Simulation summary

phonons at Γ and the response to a field (r2SCAN+rVV10) run on Sr5Al2Sb6 [Pbam], temperature: 300, bands: hse06, carriers: electrons, doping: 19 finished: AMSET input static dielectric constant ε_0 = 16.3, effective polar phonon energy = 19 meV
phonons at Γ and the response to a field (r2SCAN+rVV10) run on magnesium indium telluride [I4̄] finished: AMSET input static dielectric constant ε_0 = 10.3, effective polar phonon energy = 21 meV
phonons at Γ and the response to a field (r2SCAN+rVV10) run on BaPo [P63/mmc], temperature: 900, bands: hse06, carriers: electrons, doping: 19 finished: AMSET input static dielectric constant ε_0 = 11.9, effective polar phonon energy = 15 meV